Computed values

When the (20-21) surface of Zr2TaAlC2 (P63/mmc) is calculated with r2SCAN, the γ<sub>surf</sub> is 2.0 J/m^2.

When GaLa<sub>2</sub>Sn<sub>8</sub> (P4/mmm, No. 123) is calculated with r2SCAN, the imaginary dielectric function ε<sub>2</sub> (interband only) at 0.5 eV is 134, the imaginary dielectric function ε<sub>2</sub> (interband only) at 0.75 eV is 90, the imaginary dielectric function ε<sub>2</sub> (interband only) at 1 eV is 59, the imaginary dielectric function ε<sub>2</sub> (interband only) at 1.25 eV is 41, the imaginary dielectric function ε<sub>2</sub> (interband only) at 1.5 eV is 34 and the imaginary dielectric function ε<sub>2</sub> (interband only) at 2 eV is 27.

When Ba<sub>3</sub>Ca<sub>4</sub>Sr<sub>2</sub> (C2/m, No. 12) is calculated with r2SCAN, the K<sub>0</sub> is 12 GPa.

We ran r2SCAN+rVV10 on P-3m1 Ge<sub>2</sub>Sb<sub>2</sub>Te<sub>5</sub> (0001) on top of P4<sub>1</sub>2<sub>1</sub>2 MgAs<sub>4</sub> (100) and found that its separation work is 0.257 J/m^2, its shortest distance across the interface is 2.80 Å and its interface dipole is -0.164 eV.

When Al<sub>2</sub>NiY (Cmcm, No. 63) is calculated with r2SCAN, the volume-normalized absorption cross section of a small nanosphere in water (400–700 nm) is 18 μm²/μm³ and the volume-normalized absorption cross section of a small nanosphere in water (700–1350 nm) is 4.9 μm²/μm³.

When the (13-1) surface of AgBS2 (C2/c) (ending in S over B) is calculated with r2SCAN+rVV10, the mean in-plane tensile surface stress is 0.3 N/m.

We ran r2SCAN with HSE06 band edges on a V<sub>K</sub> center in potassium hexahydroxoplumbate(IV) (K<sub>2</sub>Pb(OH)<sub>6</sub>) (R-3, No. 148) (remark: further charges may be stable) and found that its unpaired electron count at charge 0 is 1 and its unpaired electron count at charge -1 is 0.00.

When BiIMgO<sub>6</sub> (P312, No. 149) (at 300 K) is calculated with r2SCAN, the median heat-carrier MFP is 24 nm, the thermal-conductivity-weighted median phonon group velocity is 2.4 km s⁻¹ and the median lifetime of heat-carrying phonons is 9.6 ps.

When C<sub>3</sub>H<sub>5</sub>NO<sub>2</sub>SZn (P2<sub>1</sub>2<sub>1</sub>2<sub>1</sub>, No. 19) is calculated with r2SCAN and r2SCAN+rVV10 (remark: signs depend on the cell's orientation), the linear EO (Pockels) coefficient r<sub>41</sub> is -0.29 pm/V, the linear EO (Pockels) coefficient r<sub>52</sub> is 0.27 pm/V and the linear EO (Pockels) coefficient r<sub>63</sub> is 0.11 pm/V.

When GaLa<sub>2</sub>Ru<sub>2</sub>Sn (Cm, No. 8) is calculated with r2SCAN, the volume is 23 Å³/atom.

We ran r2SCAN on Sr2Al3Si (R-3m) and found that its closest Al–Al contact distance is 2.83 Å, its nearest-neighbour bond length d(Al–Si) is 2.92 Å and its nearest-neighbour bond length d(Sr–Si) is 3.32 Å.

We ran r2SCAN+rVV10 on GdKMgTe<sub>3</sub> (Cmcm, No. 63) and found that its energy above the convex hull is 30 meV per atom, its cohesive energy is 3.83 eV atom⁻¹, its crystal density is 4.87 g/cc and its ΔE<sub>f</sub> with SOC is -1.398 eV atom⁻¹.

When K<sub>3</sub>La<sub>3</sub>PaS<sub>8</sub> (R-3m, No. 166) is calculated with r2SCAN+rVV10, the K 3p electron count per atom (filled states) is 6.0, the barycentre of the filled part of the K 3p band referenced to the valence band edge E<sub>v</sub> is -14.71 eV, the La 5d electron count per atom (filled states) is 1.7, the La 4f electron count per atom (filled states) is 0.2, the barycentre of the filled part of the La 4f band referenced to the valence band edge E<sub>v</sub> is -2.86 eV and the Pa 6d electron count per atom (filled states) is 2.4.

We ran r2SCAN on the 2p core orbital of copper in Cu<sub>2</sub>Pd<sub>4</sub>Pt<sub>5</sub> (C2/m, No. 12) (reference: copper, in space group 225) and found that its binding energy relative to the Fermi level is 931.77 eV, its core-level ΔE<sub>b</sub> is -0.93 eV, its initial-state contribution to the binding energy shift is -0.95 eV and its final-state relaxation component of ΔBE is 0.02 eV.

When BaCuLaS<sub>3</sub> (Pnma, No. 62) is calculated with r2SCAN, the specific heat at constant volume at 298 K is 0.324 J g⁻¹ K⁻¹.

We ran MACE-MPA-0 (machine-learned potential) on CoPdRhV (Pmmm, No. 47) and found that its K<sub>0</sub> is 212 GPa.

When a Cd<sub>i</sub> center in BeCd<sub>3</sub>Te<sub>4</sub> (I-42m, No. 121) (in the growth that favours it most) is calculated with r2SCAN+rVV10 with HSE06 band edges (remark: further charges may be stable), the formation energy with the Fermi level at midgap is 2.07 eV.

We ran HSE06 on Li<sub>10</sub>P<sub>2</sub>Se<sub>12</sub>Si (P4<sub>2</sub>mc, No. 105) (+1% uniaxial strain along [100]) and found that its m<sub>e</sub>* is 0.46 mₑ.

When P-3m1 Ag<sub>2</sub>F (01-11) on a F-43m CdSe (110) substrate, fit 2 is calculated with r2SCAN+rVV10 with HSE06 band edges (remark: this method failed a lab check: a barrier's change between two metals on one substrate), the n-type SBH is 0.0635 eV and the p-type SBH is 1.33 eV.

We ran r2SCAN+rVV10 on Cl<sub>6</sub>IrMg (C2, No. 5) and found that its magnetization is 0.064 T and its DOS spin polarization at E<sub>F</sub> is -99 %.

When Al<sub>2</sub>La<sub>4</sub>S (C2/m, No. 12) is calculated with r2SCAN, the N(E<sub>F</sub>) is 0.76 per eV per atom.

When Ba<sub>3</sub>GeO<sub>5</sub> (P-43m, No. 215) is calculated with r2SCAN, the ΔH<sub>f</sub> is -2.7 eV atom⁻¹.

We ran r2SCAN on GeO<sub>6</sub>ScTa (P4<sub>2</sub>nm, No. 102) (at 600 K) and found that its lattice contribution to the thermal conductivity is 5.2 W m⁻¹ K⁻¹, its κ<sub>lat</sub> without phonon-isotope scattering is 5.2 W m⁻¹ K⁻¹, its κ<sub>ph</sub> with boundary scattering for 100 nm grains is 4.0 W m⁻¹ K⁻¹, its thermal diffusivity due to phonons is 1.5 mm²/s, its isochoric volumetric heat capacity is 3.46 MJ/(m³ K) and its heat-capacity-weighted phonon–phonon linewidth in per cent of frequency is 4.0.

When the (0 0 1) facet of tetragonal yttrium oxyfluoride (P4/nmm, No. 129) (top layer half a layer of F, then Y) is calculated with r2SCAN, the out-of-plane displacement of outer fluorine atoms (positive away from the slab centre) is -0.25 Å.

When BO<sub>3</sub>PSr<sub>3</sub> (P6<sub>3</sub>/mmc, No. 194) is calculated with PBEsol, the frequency of the lowest Γ-point optical mode (negative values denote imaginary frequencies) is 61.21 cm⁻¹, the mean κ<sub>lat</sub> (T = 300 K) is 2.736 W m⁻¹ K⁻¹, the lattice thermal conductivity κ<sub>⊥</sub> (normal to c) at 300 K is 2.799 W m⁻¹ K⁻¹, the lattice thermal conductivity in the c direction at 300 K is 2.609 W m⁻¹ K⁻¹ and the isotopically pure lattice thermal conductivity κ<sub>pure</sub> at 300 K, averaged over x, y and z is 2.760 W m⁻¹ K⁻¹.

We ran r2SCAN+U on Rb3WI2F6 (C2/m) and found that its electron m* (∥ c) is 16 mₑ.

We ran PBEsol on Cu<sub>2</sub>Ir<sub>4</sub>TiZr (P4/mmm, No. 123) (at 2 GPa) and found that its DOS near E<sub>F</sub> (about ±0.4 eV) is 0.707 states/eV per atom.

We ran SevenNet-0 (machine-learned potential) on Cu<sub>2</sub>HgSeSnTe<sub>3</sub> (Cm, No. 8) and found that its frequency of the lowest Γ-point optical mode (negative values denote imaginary frequencies) is 35.45 cm⁻¹.

When CsTe<sub>6</sub>U (Pnma, No. 62) is calculated with r2SCAN+rVV10, the energy above the convex hull is 0.0 meV per atom, the cohesive energy is 3.44 eV atom⁻¹, the crystal density is 6.39 g/cc and the ΔE<sub>f</sub> with SOC is -0.712 eV atom⁻¹.

We ran r2SCAN on BK<sub>3</sub>O<sub>13</sub>Sb<sub>4</sub> (P-1, No. 2) and found that its K 3p electron count per atom (filled states) is 6.0, its barycentre of the filled part of the K 3p band referenced to the valence band edge E<sub>v</sub> is -11.41 eV, its Sb 5s electron count per atom (filled states) is 0.7, its barycentre of the filled part of the Sb 5s band referenced to the valence band edge E<sub>v</sub> is -8.17 eV, its Sb 5p electron count per atom (filled states) is 1.1 and its barycentre of the filled part of the Sb 5p band referenced to the valence band edge E<sub>v</sub> is -4.68 eV.

When dipotassium sodium hexafluoroaluminate (K<sub>2</sub>NaAlF<sub>6</sub>) (Fm-3m, No. 225) (at 300 K) is calculated with r2SCAN, the 100 × F<sub>cubic</sub>/F<sub>harmonic</sub> at classical thermal displacements is 19, the four-phonon share of heat-carrying phonon scattering in per cent is 31 and the coherence contribution to lattice thermal conductivity in percent is 15.

We ran r2SCAN on AuCa<sub>2</sub> (C2/m, No. 12) and found that its volume is 31 Å³/atom.